Computed values

We ran r2SCAN+rVV10 on the 237Np Mössbauer spectrum of Cs₃AcNp₂Te₆ (cesium actinium neptunium telluride) in C2/m, #12 and found that its isomer shift (IS) at the Np site relative to NpAl₂ is 25 mm/s. We ran r2SCAN on the 237Np Mössbauer spectrum of Cs2GaNpBr6 in C2/m and found that its isomer shift (IS) at the Np site relative to NpAl₂ is 28 mm/s.